MgHgSn2As4 in I-4, Bi substituting for Sn (site 1 of 2), 1 in 8 by rVV10 -> computed gap between filled and empty levels 0.000 eV
Al<sub>7</sub>P<sub>3</sub>As<sub>4</sub> in R3m, neutral aluminum on the arsenic site (site 2 of 4), 56-atom cell by CAM-B3LYP -> computed gap between filled and empty levels 0.000 eV